First-principles data

a-Ta<sub>0.6</sub>Nb<sub>0.33</sub>Zr<sub>0.07</sub>O<sub>2.465</sub> was studied in r2SCAN+rVV10 (remark: a learned potential made the glass), where its harmonic c<sub>V</sub> at 100 K equals 0.147 J/g·K, its harmonic c<sub>V</sub> at 150 K equals 0.218 J/g·K, its harmonic c<sub>V</sub> at 200 K equals 0.272 J/g·K, its harmonic c<sub>V</sub> at 250 K equals 0.314 J/g·K, its harmonic c<sub>V</sub> at room temperature equals 0.345 J/g·K and its harmonic c<sub>V</sub> at 400 K equals 0.386 J/g·K.

amorphous C43H26B23Si8 at 2.093 g/cm³ was studied in r2SCAN+rVV10 (remark: a learned potential made the glass), where its harmonic c<sub>V</sub> at 500 K equals 1.52 J/g·K and its harmonic c<sub>V</sub> at 600 K equals 1.69 J/g·K.

amorphous Co70Hf18Al12 was studied in r2SCAN meta-GGA (remark: a learned potential made the glass), where its harmonic c<sub>V</sub> at 100 K equals 0.189 J/g·K, its harmonic c<sub>V</sub> at 150 K equals 0.247 J/g·K, its harmonic c<sub>V</sub> at 200 K equals 0.276 J/g·K, its harmonic c<sub>V</sub> at 250 K equals 0.292 J/g·K, its harmonic c<sub>V</sub> at room temperature equals 0.301 J/g·K and its harmonic c<sub>V</sub> at 400 K equals 0.312 J/g·K.

Within r2SCAN meta-GGA, amorphous iron-cobalt-boron-phosphorus (67 at.% Fe, 18 at.% Co, 8 at.% B and 7 at.% P) (remark: a learned potential made the glass) is found to have a harmonic c<sub>V</sub> at 100 K of 0.243 J/g·K, a harmonic c<sub>V</sub> at 150 K of 0.335 J/g·K, a harmonic c<sub>V</sub> at 200 K of 0.386 J/g·K, a harmonic c<sub>V</sub> at 250 K of 0.417 J/g·K, a harmonic c<sub>V</sub> at room temperature of 0.436 J/g·K and a harmonic c<sub>V</sub> at 400 K of 0.458 J/g·K.

Within r2SCAN+rVV10, a-In<sub>0.49</sub>Ga<sub>0.32</sub>Mg<sub>0.12</sub>Zn<sub>0.07</sub>O<sub>1.405</sub> (remark: a learned potential made the glass) is found to have a harmonic c<sub>V</sub> at 100 K of 0.185 J/g·K, a harmonic c<sub>V</sub> at 150 K of 0.274 J/g·K, a harmonic c<sub>V</sub> at 200 K of 0.342 J/g·K, a harmonic c<sub>V</sub> at 250 K of 0.392 J/g·K, a harmonic c<sub>V</sub> at room temperature of 0.428 J/g·K and a harmonic c<sub>V</sub> at 400 K of 0.473 J/g·K.

Within r2SCAN+rVV10, amorphous In38Al23Si20Sn19 oxide (remark: a learned potential made the glass) is found to have a harmonic c<sub>V</sub> at 100 K of 0.179 J/g·K, a harmonic c<sub>V</sub> at 150 K of 0.271 J/g·K, a harmonic c<sub>V</sub> at 200 K of 0.347 J/g·K, a harmonic c<sub>V</sub> at 250 K of 0.406 J/g·K, a harmonic c<sub>V</sub> at room temperature of 0.451 J/g·K and a harmonic c<sub>V</sub> at 400 K of 0.513 J/g·K.

Within r2SCAN meta-GGA, amorphous Ni50B33W17 (remark: a learned potential made the glass) is found to have a harmonic c<sub>V</sub> at 500 K of 0.359 J/g·K and a harmonic c<sub>V</sub> at 600 K of 0.367 J/g·K.

amorphous Hf80Al15Zr5 oxynitride with 27% N was studied in r2SCAN+rVV10 (remark: a learned potential made the glass), where its harmonic c<sub>V</sub> at 100 K equals 0.116 J/g·K, its harmonic c<sub>V</sub> at 150 K equals 0.172 J/g·K, its harmonic c<sub>V</sub> at 200 K equals 0.218 J/g·K, its harmonic c<sub>V</sub> at 250 K equals 0.254 J/g·K, its harmonic c<sub>V</sub> at room temperature equals 0.280 J/g·K and its harmonic c<sub>V</sub> at 400 K equals 0.314 J/g·K.

a-Si<sub>0.59</sub>Al<sub>0.31</sub>Ca<sub>0.1</sub>O<sub>1.745</sub> was studied in r2SCAN+rVV10 (remark: a learned potential made the glass), where its harmonic c<sub>V</sub> at 500 K equals 0.966 J/g·K and its harmonic c<sub>V</sub> at 600 K equals 1.03 J/g·K.

a-Si<sub>0.53</sub>Mg<sub>0.31</sub>Sr<sub>0.16</sub>O<sub>1.53</sub> was studied in r2SCAN+rVV10 (remark: a learned potential made the glass), where its harmonic c<sub>V</sub> at 100 K equals 0.263 J/g·K, its harmonic c<sub>V</sub> at 150 K equals 0.405 J/g·K, its harmonic c<sub>V</sub> at 200 K equals 0.519 J/g·K, its harmonic c<sub>V</sub> at 250 K equals 0.611 J/g·K, its harmonic c<sub>V</sub> at room temperature equals 0.684 J/g·K and its harmonic c<sub>V</sub> at 400 K equals 0.789 J/g·K.

amorphous cobalt-aluminum-scandium-boron (55 at.% Co, 18 at.% Al, 5 at.% Sc and 22 at.% B) was studied in r2SCAN meta-GGA (remark: a learned potential made the glass), where its harmonic c<sub>V</sub> at 500 K equals 0.555 J/g·K and its harmonic c<sub>V</sub> at 600 K equals 0.566 J/g·K.

a-Ge<sub>0.21</sub>As<sub>0.14</sub>Sb<sub>0.27</sub>S<sub>0.38</sub> was studied in r2SCAN+rVV10 (remark: a learned potential made the glass), where its harmonic c<sub>V</sub> at 100 K equals 0.221 J/g·K, its harmonic c<sub>V</sub> at 150 K equals 0.273 J/g·K, its harmonic c<sub>V</sub> at 200 K equals 0.301 J/g·K, its harmonic c<sub>V</sub> at 250 K equals 0.317 J/g·K, its harmonic c<sub>V</sub> at room temperature equals 0.327 J/g·K and its harmonic c<sub>V</sub> at 400 K equals 0.338 J/g·K.

a-Sn<sub>0.48</sub>Ge<sub>0.2</sub>In<sub>0.16</sub>Zn<sub>0.16</sub>O<sub>1.76</sub> was studied in r2SCAN+rVV10 (remark: a learned potential made the glass), where its harmonic c<sub>V</sub> at 500 K equals 0.476 J/g·K and its harmonic c<sub>V</sub> at 600 K equals 0.492 J/g·K.

Within r2SCAN+rVV10, amorphous Si7Ge5Te61Se27 (remark: a learned potential made the glass) is found to have a harmonic c<sub>V</sub> at 100 K of 0.182 J/g·K, a harmonic c<sub>V</sub> at 150 K of 0.206 J/g·K, a harmonic c<sub>V</sub> at 200 K of 0.217 J/g·K, a harmonic c<sub>V</sub> at 250 K of 0.224 J/g·K, a harmonic c<sub>V</sub> at room temperature of 0.228 J/g·K and a harmonic c<sub>V</sub> at 400 K of 0.232 J/g·K.

Within r2SCAN+rVV10, amorphous aluminum hafnium oxynitride (Hf/(Al+Hf) = 0.45, N/(N+O) = 0.46) (remark: a learned potential made the glass) is found to have a harmonic c<sub>V</sub> at 100 K of 0.129 J/g·K, a harmonic c<sub>V</sub> at 150 K of 0.203 J/g·K, a harmonic c<sub>V</sub> at 200 K of 0.266 J/g·K, a harmonic c<sub>V</sub> at 250 K of 0.317 J/g·K, a harmonic c<sub>V</sub> at room temperature of 0.357 J/g·K and a harmonic c<sub>V</sub> at 400 K of 0.410 J/g·K.

Within r2SCAN meta-GGA, a-Zr<sub>0.62</sub>W<sub>0.38</sub> (remark: a learned potential made the glass) is found to have a harmonic c<sub>V</sub> at 500 K of 0.195 J/g·K and a harmonic c<sub>V</sub> at 600 K of 0.195 J/g·K.

a-Si<sub>0.6</sub>B<sub>0.4</sub>O<sub>1.8</sub> was studied in r2SCAN+rVV10 (remark: a learned potential made the glass), where its harmonic c<sub>V</sub> at 100 K equals 0.290 J/g·K, its harmonic c<sub>V</sub> at 150 K equals 0.438 J/g·K, its harmonic c<sub>V</sub> at 200 K equals 0.568 J/g·K, its harmonic c<sub>V</sub> at 250 K equals 0.681 J/g·K, its harmonic c<sub>V</sub> at room temperature equals 0.778 J/g·K and its harmonic c<sub>V</sub> at 400 K equals 0.934 J/g·K.

a-Sb<sub>0.05</sub>Se<sub>0.95</sub> was studied in r2SCAN+rVV10 (remark: a learned potential made the glass), where its harmonic c<sub>V</sub> at 500 K equals 0.303 J/g·K and its harmonic c<sub>V</sub> at 600 K equals 0.304 J/g·K.

Within r2SCAN+rVV10, a-Hf<sub>0.58</sub>Ti<sub>0.21</sub>Si<sub>0.11</sub>Y<sub>0.1</sub>O<sub>1.95</sub> (remark: a learned potential made the glass) is found to have a harmonic c<sub>V</sub> at 500 K of 0.412 J/g·K and a harmonic c<sub>V</sub> at 600 K of 0.427 J/g·K.

Within r2SCAN+rVV10, a-Al<sub>0.72</sub>Zr<sub>0.28</sub>O<sub>1.64</sub> (remark: a learned potential made the glass) is found to have a harmonic c<sub>V</sub> at 100 K of 0.195 J/g·K, a harmonic c<sub>V</sub> at 150 K of 0.335 J/g·K, a harmonic c<sub>V</sub> at 200 K of 0.455 J/g·K, a harmonic c<sub>V</sub> at 250 K of 0.552 J/g·K, a harmonic c<sub>V</sub> at room temperature of 0.626 J/g·K and a harmonic c<sub>V</sub> at 400 K of 0.727 J/g·K.

amorphous Si50H40N10 at 1.798 g/cm³ was studied in r2SCAN+rVV10 (remark: a learned potential made the glass; the alloy has partly unmixed), where its harmonic c<sub>V</sub> at 100 K equals 0.344 J/g·K, its harmonic c<sub>V</sub> at 150 K equals 0.528 J/g·K, its harmonic c<sub>V</sub> at 200 K equals 0.685 J/g·K, its harmonic c<sub>V</sub> at 250 K equals 0.813 J/g·K, its harmonic c<sub>V</sub> at room temperature equals 0.915 J/g·K and its harmonic c<sub>V</sub> at 400 K equals 1.06 J/g·K.

Within r2SCAN meta-GGA, a-Co<sub>0.55</sub>W<sub>0.15</sub>B<sub>0.3</sub> (remark: a learned potential made the glass) is found to have a harmonic c<sub>V</sub> at 500 K of 0.366 J/g·K and a harmonic c<sub>V</sub> at 600 K of 0.374 J/g·K.

Within r2SCAN+rVV10, a-As–Te–Se (40 at.% As, 20 at.% Te and 40 at.% Se) (remark: a learned potential made the glass) is found to have a harmonic c<sub>V</sub> at 500 K of 0.282 J/g·K and a harmonic c<sub>V</sub> at 600 K of 0.283 J/g·K.

a-Si-H-N (8 at.% H and 8 at.% N, balance Si, ρ = 2.337 g/cm³) was studied in r2SCAN+rVV10 (remark: a learned potential made the glass), where its harmonic c<sub>V</sub> at 500 K equals 0.881 J/g·K and its harmonic c<sub>V</sub> at 600 K equals 0.911 J/g·K.